Compound; Space group; Case; Method; Remark; Result
Sc4Ta2Sn3C3; C2/c; -; DFT-r2SCAN; -; "principal EFG component Vzz at the Ta site 15.4 ×10²¹ V/m²; quadrupole asymmetry parameter for tantalum 0.29; abs(CQ) for Ta 1177 MHz; Ta NQR frequency ν_NQR (highest line) 250 MHz"
HgCd4Se5; R3m; -; DFT-PBEsol; without LO-TO splitting; highest-frequency Γ mode without LO–TO splitting 193 cm-1
Ca6Mg2P; Fm-3m; -; DFT-r2SCAN; -; "plasma frequency 3.00 eV; root-mean-square Fermi velocity 3.98 ×10⁵ m/s; ρ0λ product 23.4 ×10⁻¹⁶ Ω m²; transport spin polarization -7 %"
Cu6TaNbTe8; P-4m2; -; r2SCAN+rVV10; -; "Cu-projected mean phonon frequency 139 cm-1; Ta-projected mean phonon frequency 146 cm-1; Nb-projected mean phonon frequency 210 cm-1; Te-projected mean phonon frequency 122 cm-1"
Ca3Ni4In7; C2/m; -; DFT-r2SCAN; -; D(EF) 0.48 per eV per atom
Pt3Cu4; R3m; -2% biaxial strain in the (0001) plane; HSE12s; -; calculated band gap 0.00 eV
BaNiAl; P2_13; -; DFT-r2SCAN; -; "principal EFG component Vzz at the Ba site -1.72 ×10²¹ V/m²; quadrupole asymmetry parameter for barium 0.00; abs(CQ) for Ba 9.79 MHz; Ba NQR frequency ν_NQR (highest line) 4.90 MHz; principal EFG component Vzz at the Ni site 4.00 ×10²¹ V/m²; quadrupole asymmetry parameter for nickel 0.00"
silicon carbide (SiC); -; Si-vacancy-assisted migration of Si-site Ge, 4H, -2 charge state, unpaired electrons: 2; DFT-r2SCAN; this method missed its lab check; activation energy for migration in the (0 0 1) plane 3.04 eV